DFT results

Formula & Space group & Method & PBEsol specific heat at constant pressure at 300 K [J/(mol K)] \\
\hline
LaAl2Si2 & P-3m1 & PBEsol, quasi-harmonic to first order, at constant pressure & 114.0 \\